First-principles data

Crystal, Space group, Theory, Electronic density of states at the Fermi level N(E_F) [per eV per atom]
Au4 Ge3 In1 Sr2, #115, r2SCAN, 0.38